DFT results

[HSE06+BSE] Cs2LiInF6 (space group P-3m1): binding energy of the lowest Q = 0 exciton = 2.307 eV, energy of the lowest optically active exciton = 5.830 eV, refractive index n at 589 nm with electron-hole interaction = 1.546
[HSE06+BSE] SiO2 (space group Cc): binding energy of the lowest Q = 0 exciton = 1.434 eV, refractive index n at 589 nm with electron-hole interaction = 1.552 [measured: refractive index 1.47 (tridymite, at 589 nm, average over directions); SiO2 (α-quartz, P3121): exciton binding energy 0.6 eV (single crystal, approximate, absorption edge minus first exciton peak)]